crystal	symmetry	theory	ωp [eV]	Fermi-surface rms average of vF [×10⁵ m/s]	product of resistivity and mean free path [×10⁻¹⁶ Ω m²]	plasma frequency along the direction where it is lowest [eV]	largest intraband plasma frequency [eV]	resistivity × MFP along the best axis [×10⁻¹⁶ Ω m²]
Nb2IrSe6	C2/m	r2SCAN+rVV10	1.97	4.17	53.4	0.41	3.33	18.7
Lu₃Rh₉Si₂Sn₃	No. 189	DFT-r2SCAN	2.52	4.57	38.4	1.51	3.80	18.0